First-principles data

At the r²SCAN + spin-orbit coupling level, rhombohedral PbGeB2O6 (R-3) shows a valence spin splitting of 0.00 meV, a valence spin splitting coefficient α of 0.00 eV Å, a conduction spin splitting of 0.00 meV and a conduction spin splitting coefficient α of 0.00 eV Å.
According to r²SCAN+D3(BJ), a neutral Cu vacancy defect (site 2 of 3) in orthorhombic Zn6Cu5Pd (Cmmm) (36-atom cell, from the pure elements) has a formation energy of 0.83 eV.